ZrCu in Cm, (110) surface, ending in Zr over Cu and Zr | DFT-r2SCAN | work function: 3.96 eV
orthorhombic CaPdIn2 intermetallic in #63, (1 0 0) surface, CaPdIn2 termination above CaPdIn2 | DFT-r2SCAN | work function: 3.81 eV